First-principles data

[r2SCAN+SOC] Ti3W4 (space group R-3m): volume of the unit cell (hexagonal axes, 21 atoms) = 336.7 Å³
[DFT (r2SCAN)] hexagonal CsAcSe₂ (space group P6₃/mmc, no. 194): volume of the unit cell (Z = 2) = 311.4 Å³
[PET-MAD-S 1.6 (machine-learned potential)] Cd5Be3Se6Te2 (space group R3m): volume of the unit cell (hexagonal axes, Z = 3) = 1237 Å³
[DFT (r2SCAN)] trigonal LiSr₇Ir₁₆O₄₈ (space group P31m, no. 157): volume of the unit cell = 1004 Å³, number of atoms in the cell = 72
[DFT (r2SCAN)] trigonal ScAl₇N₈ (space group P3m1, no. 156): volume of the unit cell = 173.8 Å³, number of formula units Z = 1
[SevenNet-0 (machine-learned potential)] orthorhombic CuBiZrS₄ (space group Imma, no. 74): volume of the unit cell = 631.8 Å³, number of formula units Z = 4, volume per atom = 22.56 Å³
[DFT (r2SCAN)] CaBiGaO4 (space group Cmcm): volume of the unit cell (28 atoms) = 412.2 Å³
[DFT (r2SCAN)] tetragonal WPt₄ (space group I4/m, no. 87): volume of the unit cell = 152.7 Å³, number of formula units Z = 2
[PET-OMat-S (machine-learned potential)] CsCl-type SiRu: volume of the unit cell = 25.31 Å³, number of atoms in the cell = 2
[DFT (r2SCAN)] tetragonal Y₂OsO₆ (space group P4₂/mnm, no. 136): volume of the unit cell = 242.6 Å³, number of formula units Z = 2
[DFT-PBEsol] rhombohedral CdBeSSe (space group R3m, no. 160): volume of the unit cell (hexagonal axes, Z = 6) = 496.4 Å³, volume per atom = 20.68 Å³
[r2SCAN+rVV10] Ge5OSe4 (space group P-3): volume of the unit cell = 1342 Å³, number of atoms in the cell = 60